formula & symmetry & system & measured & theory & result \\
\hline
C$_2$H$_8$N$_8$O$_6$ & P-1 & - & - & r²SCAN+rVV10 & energy above the ground-state hull 555 meV per atom; cohesive energy of the solid 3.93 eV atom⁻¹; mass density 1.93 g/cm3 \\
ScZr$_2$Co & Pnma & (1 1 0) face, slab thickness = 7.6 Å & - & r²SCAN+rVV10 & E$_{vac}$ − E$_F$ 3.88 eV \\
YAsS$_3$ & Ama2 & - & - & r²SCAN+rVV10 shifted to the HSE06 gap & refractive index n (λ → ∞) 2.46; ε$_∞$ 6.07; n(589 nm) 2.70; birefringence in the long-wavelength limit 0.074; birefringence Δn at 589 nm 0.196; lowest photon energy with direct absorption coefficient α$_{dir}$ ≥ 1 μm⁻¹ 2.46 eV \\
Hf$_2$TiCrN$_4$ & P2/m & - & - & PBEsol & DOS near E$_F$ (about ±0.4 eV) 0.408 states/eV per atom; electron spin polarization in an energy window around E$_F$ -9.66 %; largest on-site spin moment 1.232 μB; configurational energy (Cmmm ordering taken as zero) -22.76 meV per atom \\
BaCr$_2$S$_5$ & Fd-3m & - & - & r²SCAN & magnetic moment per atom 0.50 μB/atom \\
Y$_4$Rh$_7$As$_6$ & Im-3m & - & - & r²SCAN & R at λ = 450 nm 41 %; R at λ = 550 nm 52 %; R at λ = 633 nm 52 %; R at λ = 650 nm 51 % \\
LaAg$_2$Au$_2$ & Immm & - & - & mBEEF & average volume per atom 21.5 A^3/atom \\
hexagonal perovskite Ba$_5$Ta$_4$O$_{15}$ & - & Au dopant on a Ta site (3-fold site), 1 out of 4 & Ba5Ta4O15 (P-3m1): optical gap = 4.06 eV (undoped) & HSE06 & theoretical largest energy gap near the Fermi level 3.004 eV; theoretical highest occupied to lowest unoccupied eigenvalue gap 3.004 eV \\